Calculated properties

Formula; Symmetry; Theory; Result
V2CoO5; Cc, #9; PBE+U; "volume of the conventional unit cell 339.8 Å³; number of formula units Z 4"
Ho4Ga2AlSi2; Cm; DFT (r2SCAN); "cell volume V 383.4 Å³; number of atoms in the cell 18"
C6H3I2NO3; P-1; rVV10; cell volume V (Z = 2) 424.2 Å³
CdCl2; R-3m; r2SCAN+rVV10; volume of the unit cell (hexagonal axes, Z = 3) 221.8 Å³